Computed values

According to r2SCAN meta-GGA, BaPt₂Si₂ in Fddd, no. 70 has a cell volume per atom of 22 Å³ per atom.
At the r2SCAN meta-GGA level, MgNb2Rh3 in P4/mmm shows a cell volume per atom of 15 Å³ per atom.
At the r2SCAN meta-GGA level, IrLaMg₄ in Pmma, no. 51 shows a cell volume per atom of 23 Å³ per atom.
According to HSE06 hybrid DFT, C₃Si₂Ti in R3m, no. 160 has a cell volume per atom of 10 Å³ per atom.